DFT results

Sr<sub>6</sub>PdAu<sub>5</sub> [Cmmm] / r²SCAN / ε″ (interband, 3 eV): 5.7 / ε″ (interband, 5 eV): 3.9
HfTaCu [P4/nmm] / PET-MAD-S 1.6 (machine-learned potential) / minimum optical phonon frequency ω<sub>min</sub> at the Γ point (imaginary modes negative): 69.63 cm^-1
Cr<sub>2</sub>GaC MAX phase, uniaxial [0001] strain of +1% / r²SCAN / N(E) within ~0.2 eV of E<sub>F</sub>: 0.720 states/eV per atom / energy relative to the unstrained structure: 0.932 meV/atom / uniaxial stress (+ tensile, − compressive): 2.804 GPa
LaCo<sub>2</sub>Ni<sub>3</sub> [Cmmm] / r²SCAN + SOC / Co orbital moment for magnetization along the b axis: 0.070 μ_B / Co orbital magnetic moment (spin quantization axis along a): 0.086 μ_B
Y3Ir8In [R3m] / r²SCAN / unscreened plasma energy of the conduction electrons: 2.88 eV / lowest plasmon energy: 14.35 eV / localised surface plasmon Q factor (−ε<sub>1</sub>/ε<sub>2</sub>) for 633 nm light: 0.32 / percentage of solar radiation absorbed by an opaque slab: 34 % / visible light transmittance of a 10 nm film: 14 % / energy width ΔE of the hyperbolic window: 0.00 eV
Bi<sub>2</sub>FeO<sub>6</sub> [P-3] / r²SCAN+U / density: 8.02 g cm⁻³ / formation energy with respect to competing phases: 71 meV/atom
EuZn<sub>11</sub> [I4<sub>1</sub>/amd] / r²SCAN / electronic DOS at the Fermi energy: 0.20 per eV per atom
Tm<sub>3</sub>Cu<sub>4</sub>Sn<sub>4</sub> [C2/m] / r²SCAN / ε″ (interband, 3 eV): 18 / ε″ (interband, 5 eV): 8.3
Tl<sub>2</sub>Np<sub>2</sub>HfS<sub>6</sub> [C2/m] / r²SCAN+rVV10 / formation energy: -1.56 eV atom⁻¹
Sr2Cr3As2O2 [I-4m2] / r²SCAN (remark: without LO-TO splitting) / highest optical phonon frequency at Γ: 467 cm^-1
film of tetragonal MoSi<sub>2</sub>(110) on rhombohedral TlBiS<sub>2</sub>(0001) / r²SCAN+rVV10 / minimum distance across the interface d<sub>min</sub>: 2.75 angstrom / interfacial dipole: 0.859 eV
CdSnF6 [R-3] / r²SCAN+rVV10 / density: 5.05 g cm⁻³ / energy of cohesion: 3.94 eV atom⁻¹
Zr2TiCN2 [P3m1], Hf substituting for Zr (next to 3 C and 3 N), 1 in 8 / vdW-DF-cx / N(E) within ~0.4 eV of E<sub>F</sub>: 0.328 states/eV per atom
B20 RhGe / r²SCAN / rhodium 4d occupation number per atom: 8.4 / occupied Rh 4d band center relative to the Fermi level: -2.97 eV / germanium 4s occupation number per atom: 1.4 / occupied Ge 4s band center relative to the Fermi level: -9.40 eV / germanium 4p occupation number per atom: 2.6 / occupied Ge 4p band center relative to the Fermi level: -4.42 eV
HfCuAuZn [F-43m] / r²SCAN / elastic shear modulus: 26.5 GPa / tensile modulus: 75.0 GPa / Poisson coefficient: 0.42 / density: 13.1 g cm⁻³ / bulk modulus: 150 GPa / Ranganathan–Ostoja-Starzewski anisotropy index: 5.3
ordered CuGaTe<sub>0.5</sub>S<sub>1.5</sub> [C2], interstitial hydrogen / HSE06 / ε(+1/−1) − E<sub>v</sub>: 0.97 eV / E<sub>c</sub> − ε(+1/−1): 0.80 eV